We ran r²SCAN on BaRuTeO6 (space group P312) (at a temperature of 300 K) and found that its frequency below which heat is carried (50%) is 62 cm-1 and its frequency below which heat is carried (90%) is 179 cm-1.